tetragonal SnLa8Sb5 (I-4, #82); r²SCAN+rVV10; E_above_hull: 1 meV per atom; E_coh per atom: 4.93 eV/atom; density of states at the Fermi energy: 1.09 per eV per atom; bare electronic specific heat coefficient γ: 35.8 mJ/(mol K²); calculated density: 6.70 g/cm3; formation enthalpy with spin-orbit coupling: -1.274 eV/atom
tetragonal Cu4Ni (I4/mmm, #139); r²SCAN; E_above_hull: 23 meV per atom; E_coh per atom: 4.02 eV/atom; density of states at the Fermi energy: 0.46 per eV per atom; bare electronic specific heat coefficient γ: 5.45 mJ/(mol K²); calculated density: 9.28 g/cm3
orthorhombic Sn3MgY (Pbcm, #57); r²SCAN; E_above_hull: 74 meV per atom; E_coh per atom: 3.51 eV/atom; density of states at the Fermi energy: 0.45 per eV per atom; bare electronic specific heat coefficient γ: 5.30 mJ/(mol K²); calculated density: 6.13 g/cm3; formation enthalpy with spin-orbit coupling: -0.390 eV/atom
orthorhombic Al3CuIr2Zr2Hf (Amm2, #38); r²SCAN; E_above_hull: 39 meV per atom; E_coh per atom: 6.01 eV/atom; density of states at the Fermi energy: 0.27 per eV per atom; bare electronic specific heat coefficient γ: 5.67 mJ/(mol K²); calculated density: 9.69 g/cm3; formation enthalpy with spin-orbit coupling: -0.822 eV/atom